According to PET-OMAD-S (machine-learned potential), AgLiCu2Br4 (space group I222) (on the lattice of KLiCu2Br4) has a wavenumber of the lowest-lying optical phonon at the Brillouin zone centre (negative if imaginary) of -27.15 cm⁻¹. According to r2SCAN + SOC, Sc2FeRh5B2 (space group P4/mbm, tetragonal) has a total spin magnetisation (μ₀M_spin) of 0.42 T. In the lab, it shows a saturation moment per atom of 0.33 μB (ordered Ti3Co5B2 type, maximum measured value). According to PBEsol+SOC, K2UF6 (space group P-62m) has a largest local spin magnetic moment μ_spin of 1.565 μB and a maximum on-site orbital magnetic moment (absolute value) of 2.902 μB. At the GFN1-xTB (tight binding) level, Ti2S (space group P63/mmc) shows a density of states within about 0.2 eV of the Fermi energy of 2.939 states/eV per atom, an isotropic shear modulus μ (Hill approximation) of 42.62 GPa, an E_Hill of 109.4 GPa, a second-order elastic constant C11 of 101.2 GPa, a second-order elastic constant C12 of 46.43 GPa and a second-order elastic constant C13 of 96.43 GPa.